Calculations on Ta2Co2Pd (P4/mbm) with r2SCAN+SOC yield a local orbital moment on Co for spin quantisation along the a axis of 0.031 Bohr magnetons. With LDA, we obtain for TiTa2Si3C6 (P3m1, #156) (remark: doubtful: it includes the strain energy of another functional's geometry) an E_form of 0.02 eV/atom. With HSE06, we obtain for the Te 3d5/2 level in Te2Se (R3m, #160) a core-electron binding energy (CEBE) measured from the VB top of 569.91 eV. Calculations on substitutional sulfur on the nitrogen site next to substitutional sulfur on the nitrogen site (S_N–S_N) in AlN with HSE06 (remark: at or just beyond a band edge in HSE06) yield a trap level Et − Ev (−/2−) of 5.94 eV and a trap depth Ec − Et (−/2−) of -0.34 eV. With HSE06, we obtain for Mg on Al's site in ZnAlON (Pmc21) (remark: further charges may be stable) a trap level Et − Ev (0/−) of 0.67 eV and a trap depth Ec − Et (0/−) of 2.77 eV. Calculations on Ga2Ag13 (P-1, #2) with r2SCAN yield a nearest-neighbour Ag–Ga distance of 2.81 angstrom and a distance between nearest silver atoms of 2.84 angstrom. Calculations on Rh4La2Si4ON (P4/mmm, #123) with PBEsol+DMFT yield a max. long-lived d moment (PM state) of 0.009 Bohr magnetons, a maximum instantaneous local moment of a d shell of 1.154 Bohr magnetons and a quasiparticle mass enhancement of 1.027. Calculations on TaFeCoZn (F-43m) with r2SCAN yield an E_form of -0.08 eV/atom. With HSE06 with spin-orbit coupling where it matters, over all directions, we obtain for GaCd2F7 (C2/m, #12) an electron band mass of 0.46 m_e. With r2SCAN, we obtain for AlPt4Ni3 (I4/mmm, #139) a reflectivity for light of wavelength 450 nm of 61 %, a reflectivity for light of wavelength 550 nm of 60 %, a reflectivity for light of wavelength 633 nm of 65 % and a reflectivity for light of wavelength 650 nm of 66 %. With r2SCAN+rVV10, we obtain for TlF5 (Cm, #8) a b-axis hole effective mass of 5.0 m_e and a hole effective mass at 14 degrees from the direction perpendicular to the bc plane of 28 m_e. Calculations on NiScLaP2 (P6_3mc, #186) with r2SCAN yield a 400–700 nm absorption cross section per volume of a sphere in water in the small-particle limit of 14 μm²/μm³ and a 700–1350 nm absorption cross section per volume of a sphere in water in the small-particle limit of 3.5 μm²/μm³. Calculations on Sc3AlO6 (R-3) with the study of doping limits (r2SCAN, against HSE06's band edges) yield an n-type dopability limit below the conduction-band minimum (CBM) of 0.338 eV and an EF − EV at the p-type doping limit of 0.93 eV. Calculations on Sr2ScGaSe5 (Cmc21) with r2SCAN+rVV10 and r2SCAN yield a piezoelectric stress coefficient e33 maximized over crystal orientation of 0.14 C m⁻², a highest longitudinal piezoelectric charge constant d of 3.3 pC/N, a largest piezoelectric shear constant d of 6.9 pC/N, a magnitude of the hydrostatic piezoelectric strain constant of 3.1 pC/N, a longitudinal piezoelectric g constant maximised over direction of 26.9 mV m/N and a max. thickness-mode k² of 0.2 %. With r2SCAN, we obtain for Mn2Fe3Al4 (P-31m) (no spin) an E_form of 0.07 eV/atom. Calculations on AmAgCsTe3 (Cmcm, #63) with r2SCAN+rVV10 yield a maximum spin moment within an atomic sphere of 6.07 Bohr magnetons and a stabilization energy of the best altermagnetic state over the best competing magnetic state of -58 meV per magnetic atom.